At the vdW-DF-cx level, Sr2ZnO3 (Immm) shows a unit cell volume of 178.1 Å³ and a number of formula units Z of 2.
According to r²SCAN+rVV10, Ga2AlSbTe6 (P1) has a unit cell volume of 2554 Å³ and a number of formula units Z of 8.
According to revPBE0, lanthanum nitride (LaN) (P6_3/mmc) has a unit cell volume (Z = 2) of 86.00 Å³ and a volume per atom of 21.50 Å³.
According to MACE-MPA-0 (machine-learned potential), U2SbN2 (P-3m1) has a unit cell volume (Z = 1) of 93.66 Å³.
According to r²SCAN, Au2InAl2Sn (P-4m2) has a unit cell volume of 126.0 Å³ and a number of atoms in the cell of 6.
According to PET-OMAD-S (machine-learned potential), In5B2AlP8 (Pm) has a unit cell volume of 332.2 Å³ and a number of formula units Z of 1.
At the SOGGA level, K2Li2HfSe4 (C2/m) shows a unit cell volume of 419.2 Å³ and a number of atoms in the cell of 18.
According to LDA, Cd6Se5Te (P3m1) has a unit cell volume of 333.8 Å³, a number of formula units Z of 1 and a volume per atom of 27.81 Å³.
According to r²SCAN, W2ReC3 (P-6m2) has a unit cell volume of 61.50 Å³ and a number of atoms in the cell of 6.
According to r²SCAN, Sc7Ti4N12 (P-1) has a unit cell volume of 254.4 Å³ and a number of formula units Z of 1.
According to r²SCAN+rVV10, K7Li6Be6(PF6)F24 (R3) has a unit cell volume (hexagonal axes, Z = 3) of 2442 Å³.
According to r²SCAN+rVV10, WRhNi4 (F-43m) has a unit cell volume (24 atoms) of 276.1 Å³.